{"compound": "wurtzite zinc telluride", "system": "at a pressure of 4.5 GPa", "method": "DFT-PBEsol", "remark": "doubtful", "mean linear expansion coefficient α at 300 K [ppm/K]": 3.589, "basal-plane linear expansion coefficient α⊥ at 300 K [ppm/K]": 3.564, "expt.": "ZnTe (F-43m) at ambient pressure: linear thermal expansion coefficient = 8.2 10⁻⁶/K (300 K); ZnTe (sphalerite, F-43m) at ambient pressure: linear thermal expansion coefficient = 8.19 10⁻⁶/K (300 K)"}
{"compound": "chalcopyrite copper aluminium ditelluride", "method": "DFT-PBEsol", "remark": "doubtful: differences from other cells or methods may come from unequal k-meshes, smearings or other settings", "mean linear expansion coefficient α at 300 K [ppm/K]": 6.812, "Grüneisen γ(300 K)": 0.811, "expt.": "linear thermal expansion coefficient = 9.13 10⁻⁶/K (chalcopyrite, powder, 298 K, average over directions, (2a+c)/3, X-ray diffraction)"}